Calculated properties

- MnGa2Cl4 (Pbam): r²SCAN+U+rVV10 magnetic moment 0.00 μB/formula unit
- Li2RuH8 (I-42m, no. 121): r²SCAN+rVV10 magnetic moment 0.00 μB/formula unit
- V2B2O5 (Pna21): r²SCAN+U magnetic moment 0.00 μB/formula unit
- Ba2Pt2CdZn (P-4m2, no. 115): r2SCAN magnetic moment 0.00 μB/formula unit
- Ca3Zn2As2H4 (I4/mmm, no. 139): r2SCAN magnetic moment 0.00 μB/formula unit
- CrFe4Pd (F-43m, no. 216): rVV10 (remark: doubtful) magnetic moment 5.97 μB/formula unit
- BaHfSnTe5 (Pm, no. 6): r2SCAN magnetic moment 0.00 μB/formula unit
- Zr2Ge (I4/mcm, no. 140): r2SCAN magnetic moment 0.00 μB/formula unit
- Sc3VO6 (R-3, no. 148): r²SCAN+U+rVV10 (remark: the magnetic order is undecided) magnetic moment 2.0 μB/formula unit
- GdIBr (R3m, no. 160): r²SCAN+rVV10 (remark: the magnetic order is undecided) magnetic moment 8.00 μB/formula unit
- LuCoIn2 (Cmcm, no. 63): r2SCAN magnetic moment 0.00 μB/formula unit
- LaMn2Ga2 (I4/mmm): r2SCAN magnetic moment 0.00 μB/formula unit